crystal	space group	functional	result	observed
hexagonal pentaniobium trisilicide (Nb5Si3)	-	r²SCAN	energy above the convex hull 107 meV/atom; cohesion energy 6.40 eV/atom; DOS at E_F 0.51 per eV per atom; bare electronic specific heat coefficient γ 9.68 mJ/(mol K²); volumetric mass density 7.02 g/cm^3	density 7.05 g/cm³ (hexagonal, stabilized by carbon, nitrogen and boron)
orthorhombic RhPd5Al6	Cmmm, no. 65	r²SCAN	energy above the convex hull 49 meV/atom; cohesion energy 4.88 eV/atom; DOS at E_F 0.36 per eV per atom; bare electronic specific heat coefficient γ 10.1 mJ/(mol K²); volumetric mass density 7.85 g/cm^3	-
monoclinic Sc8HfZr2	C2/m, no. 12	r²SCAN	energy above the convex hull 79 meV/atom; cohesion energy 4.47 eV/atom; DOS at E_F 1.32 per eV per atom; bare electronic specific heat coefficient γ 34.2 mJ/(mol K²); volumetric mass density 4.47 g/cm^3; formation energy with SOC 0.069 eV/atom	-
La6NiRu2	C2/m	r²SCAN	energy above the convex hull 41 meV/atom; cohesion energy 4.78 eV/atom; DOS at E_F 0.85 per eV per atom; bare electronic specific heat coefficient γ 18.09 mJ/(mol K²); volumetric mass density 6.44 g/cm^3	-
monoclinic TiNb5	C2/m, no. 12	r²SCAN	energy above the convex hull 15 meV/atom; cohesion energy 6.13 eV/atom; DOS at E_F 1.56 per eV per atom; bare electronic specific heat coefficient γ 22.08 mJ/(mol K²); volumetric mass density 7.94 g/cm^3	-
rhombohedral Ag6TcCl12	R-3, no. 148	r2SCAN+rVV10	energy above the convex hull 14 meV/atom; cohesion energy 2.93 eV/atom; DOS at E_F 0.27 per eV per atom; bare electronic specific heat coefficient γ 12.0 mJ/(mol K²); volumetric mass density 4.49 g/cm^3	-
orthorhombic Sc5Co5Ga	Cmcm, no. 63	r²SCAN	energy above the convex hull 127 meV/atom; cohesion energy 4.49 eV/atom; DOS at E_F 0.64 per eV per atom; bare electronic specific heat coefficient γ 16.5 mJ/(mol K²); volumetric mass density 5.40 g/cm^3	-
tetragonal Ta5W4Mn	P4/mmm, no. 123	r²SCAN	energy above the convex hull 30 meV/atom; cohesion energy 7.57 eV/atom; DOS at E_F 0.57 per eV per atom; bare electronic specific heat coefficient γ 13.3 mJ/(mol K²); volumetric mass density 17.26 g/cm^3; formation energy with SOC -0.082 eV/atom	-
tetragonal RhPt9Zn2	P4/mmm, no. 123	r²SCAN	energy above the convex hull 0.0 meV/atom; cohesion energy 5.22 eV/atom; DOS at E_F 0.85 per eV per atom; bare electronic specific heat coefficient γ 24.1 mJ/(mol K²); volumetric mass density 18.55 g/cm^3; formation energy with SOC -0.246 eV/atom	-
tetragonal La2ScPd2	P4/mbm, no. 127	r²SCAN	energy above the convex hull 56 meV/atom; cohesion energy 4.68 eV/atom; DOS at E_F 1.12 per eV per atom; bare electronic specific heat coefficient γ 13.15 mJ/(mol K²); volumetric mass density 7.06 g/cm^3	-
monoclinic Ag4AuSe2	Cc, no. 9	r²SCAN	energy above the convex hull 101 meV/atom; cohesion energy 2.88 eV/atom; DOS at E_F 0.34 per eV per atom; bare electronic specific heat coefficient γ 5.67 mJ/(mol K²); volumetric mass density 9.20 g/cm^3; formation energy with SOC -0.026 eV/atom	-
tetragonal V2WMo	P4/mmm, no. 123	r²SCAN	energy above the convex hull 5 meV/atom; cohesion energy 5.84 eV/atom; DOS at E_F 0.70 per eV per atom; bare electronic specific heat coefficient γ 6.60 mJ/(mol K²); volumetric mass density 11.05 g/cm^3; formation energy with SOC -0.100 eV/atom	-
orthorhombic YCo2BC	Cmcm, no. 63	r²SCAN	energy above the convex hull 162 meV/atom; cohesion energy 5.73 eV/atom; DOS at E_F 0.56 per eV per atom; bare electronic specific heat coefficient γ 6.60 mJ/(mol K²); volumetric mass density 6.71 g/cm^3	-
cubic CaMgRh4	F-43m, no. 216	r²SCAN	energy above the convex hull 52 meV/atom; cohesion energy 4.60 eV/atom; DOS at E_F 1.04 per eV per atom; bare electronic specific heat coefficient γ 14.76 mJ/(mol K²); volumetric mass density 7.88 g/cm^3	-
orthorhombic Ca2Pd2Hg	Immm, no. 71	r²SCAN	energy above the convex hull 0.0 meV/atom; cohesion energy 3.27 eV/atom; DOS at E_F 0.41 per eV per atom; bare electronic specific heat coefficient γ 4.80 mJ/(mol K²); volumetric mass density 7.28 g/cm^3; formation energy with SOC -0.720 eV/atom	-
UPd2Al3	P6/mmm	r²SCAN	energy above the convex hull 0.0 meV/atom; cohesion energy 4.80 eV/atom; DOS at E_F 0.31 per eV per atom; bare electronic specific heat coefficient γ 4.44 mJ/(mol K²); volumetric mass density 8.33 g/cm^3; formation energy with SOC -0.719 eV/atom	Sommerfeld coefficient 145.2 mJ/(mol K²)
TaNb5Mo4	P4/mmm	r²SCAN	energy above the convex hull 23 meV/atom; cohesion energy 6.37 eV/atom; DOS at E_F 0.75 per eV per atom; bare electronic specific heat coefficient γ 17.6 mJ/(mol K²); volumetric mass density 10.1 g/cm^3; formation energy with SOC -0.108 eV/atom	-
Sc2TiZnN	P4/mmm	r²SCAN	energy above the convex hull 40 meV/atom; cohesion energy 4.83 eV/atom; DOS at E_F 0.43 per eV per atom; bare electronic specific heat coefficient γ 5.00 mJ/(mol K²); volumetric mass density 4.60 g/cm^3	-
monoclinic ZrTiC	C2/m, no. 12	r²SCAN	energy above the convex hull 49 meV/atom; cohesion energy 6.70 eV/atom; DOS at E_F 0.64 per eV per atom; bare electronic specific heat coefficient γ 4.56 mJ/(mol K²); volumetric mass density 5.49 g/cm^3	-
Ca2PtGa3	P63/mmc	r²SCAN	energy above the convex hull 16 meV/atom; cohesion energy 3.84 eV/atom; DOS at E_F 0.33 per eV per atom; bare electronic specific heat coefficient γ 4.68 mJ/(mol K²); volumetric mass density 7.01 g/cm^3; formation energy with SOC -0.774 eV/atom	-
orthorhombic Sc3AlSi2	Immm, no. 71	r²SCAN	energy above the convex hull 40 meV/atom; cohesion energy 4.89 eV/atom; DOS at E_F 0.56 per eV per atom; bare electronic specific heat coefficient γ 7.86 mJ/(mol K²); volumetric mass density 3.22 g/cm^3	-
orthorhombic Ag2Au7Al2	Imm2, no. 44	r²SCAN	energy above the convex hull 37 meV/atom; cohesion energy 3.53 eV/atom; DOS at E_F 0.26 per eV per atom; bare electronic specific heat coefficient γ 6.8 mJ/(mol K²); volumetric mass density 14.36 g/cm^3; formation energy with SOC -0.181 eV/atom	-
SrLaPtAu	Amm2	r²SCAN	energy above the convex hull 72 meV/atom; cohesion energy 4.68 eV/atom; DOS at E_F 0.72 per eV per atom; bare electronic specific heat coefficient γ 6.84 mJ/(mol K²); volumetric mass density 9.51 g/cm^3; formation energy with SOC -0.957 eV/atom	-
orthorhombic Sr2Al3	Fdd2, no. 43	r²SCAN	energy above the convex hull 64 meV/atom; cohesion energy 3.10 eV/atom; DOS at E_F 0.65 per eV per atom; bare electronic specific heat coefficient γ 7.60 mJ/(mol K²); volumetric mass density 3.04 g/cm^3	-
hexagonal ZrNiAs	P-6m2, no. 187	r²SCAN	energy above the convex hull 0.0 meV/atom; cohesion energy 5.37 eV/atom; DOS at E_F 0.65 per eV per atom; bare electronic specific heat coefficient γ 4.56 mJ/(mol K²); volumetric mass density 7.79 g/cm^3	-
trigonal BaPtOsO6	P312, no. 149	r²SCAN	energy above the convex hull 29 meV/atom; cohesion energy 5.11 eV/atom; DOS at E_F 0.16 per eV per atom; bare electronic specific heat coefficient γ 3.33 mJ/(mol K²); volumetric mass density 7.47 g/cm^3; formation energy with SOC -1.473 eV/atom	-
tetragonal BaAuIn6	P4/mmm, no. 123	r²SCAN	energy above the convex hull 8 meV/atom; cohesion energy 2.91 eV/atom; DOS at E_F 0.30 per eV per atom; bare electronic specific heat coefficient γ 5.60 mJ/(mol K²); volumetric mass density 7.72 g/cm^3; formation energy with SOC -0.437 eV/atom	-
orthorhombic MnRh6Ga5	Cmmm, no. 65	r²SCAN	energy above the convex hull 0.0 meV/atom; cohesion energy 4.91 eV/atom; DOS at E_F 0.18 per eV per atom; bare electronic specific heat coefficient γ 5.0 mJ/(mol K²); volumetric mass density 10.41 g/cm^3	-
tetragonal Ba2Au7Ga	P-4m2, no. 115	r²SCAN	energy above the convex hull 68 meV/atom; cohesion energy 3.61 eV/atom; DOS at E_F 0.31 per eV per atom; bare electronic specific heat coefficient γ 7.4 mJ/(mol K²); volumetric mass density 11.78 g/cm^3; formation energy with SOC -0.524 eV/atom	-
tetragonal Ta2IrAu	P4/mmm, no. 123	r²SCAN	energy above the convex hull 69 meV/atom; cohesion energy 6.98 eV/atom; DOS at E_F 0.71 per eV per atom; bare electronic specific heat coefficient γ 6.68 mJ/(mol K²); volumetric mass density 18.84 g/cm^3; formation energy with SOC -0.387 eV/atom	-
hexagonal Zr6RhAs2	P-62m, no. 189	r²SCAN	energy above the convex hull 24 meV/atom; cohesion energy 5.93 eV/atom; DOS at E_F 0.75 per eV per atom; bare electronic specific heat coefficient γ 15.93 mJ/(mol K²); volumetric mass density 7.40 g/cm^3	-
hexagonal MgNi3Si2	P6/mmm, no. 191	r²SCAN	energy above the convex hull 34 meV/atom; cohesion energy 4.63 eV/atom; DOS at E_F 0.55 per eV per atom; bare electronic specific heat coefficient γ 7.74 mJ/(mol K²); volumetric mass density 5.56 g/cm^3	-